DFT results

Q: What does AM05 give for AlN2Ta [P3m1]?
A: The near-Fermi-level density of states (DOS, window half-width ≈ 0.2 eV) is 0.497 states/eV per atom and the ⟨v_F⟩ is 3.186 10⁵ m/s.